Computed values

Crystal	Symmetry	Case	Functional	Remark	Result
thortveitite-type Lu2Si2O7	-	Lu self-interstitial (Lu_i), growth conditions giving the lowest defect formation energy	r2SCAN with HSE06 band edges	further charges may be stable	formation energy with Fermi level in mid gap 1.86 eV
Y3PdPt8	R3m	-	r2SCAN	-	shear modulus 71.4 GPa; Young's modulus 188 GPa; Poisson ratio 0.32; density 14.7 g/cm³; hydrostatic bulk modulus 174 GPa; universal anisotropy index 0.22
KInF3	C2/m	-	r2SCAN	-	electrons per atom (filled shells, K 3p) 6.0; band centre from the valence band top (filled shells, K 3p) -12.12 eV; electrons per atom (filled shells, In 5s) 0.8; band centre from the valence band top (filled shells, In 5s) -3.95 eV; electrons per atom (filled shells, In 5p) 0.8; band centre from the valence band top (filled shells, In 5p) -3.29 eV
LiLuSeTe	P3m1	-	DD-PBE0	-	calculated band gap 2.54 eV
Sr2ZnSi2O7	P-421m	vacant O site (VO), at (0.36, 0.86, 0.74) on a 4e lattice site	r2SCAN with HSE06 band edges	further charges may be stable	unpaired electrons (charge +2) 0.00; unpaired electrons (charge +1) 1; unpaired electrons (charge 0) 0.00
TiPt6Sb	P4/mmm	-	r2SCAN	-	interband ε2 (3 eV) 24; interband ε2 (5 eV) 7.8
Rb2NiI5	I4mm	-	HSE06	-	calculated band gap 0.20 eV
ZrC (100)/K3Sb (0001)	-	-	r2SCAN+rVV10	-	shortest distance across 2.99 Å; interface dipole 1.67 eV